First-principles data

[r²SCAN] Mn21Ga2C6 (space group C2, monoclinic): NN Mn–C separation = 2.08 Å, first-neighbor distance r(Mn–Mn) = 2.39 Å, NN Mn–Ga separation = 2.51 Å